Simulation summary

compound	symmetry	functional	result
GaNb$_2$Ta	P4/mmm	r²SCAN	unit cell volume (4 atoms) 68.68 Å³; volume per atom 17.17 Å³
thorium(IV) nitride	R-3m	revPBE	volume of the conventional unit cell (hexagonal axes, Z = 3) 362.7 Å³; volume per atom 17.27 Å³
K2UO4	I4/mmm	r²SCAN	cell volume V 248.7 Å³; number of formula units Z 2
KSr2Tl	Fm-3m	r²SCAN	unit-cell volume 622.7 Å³; number of atoms in the cell 16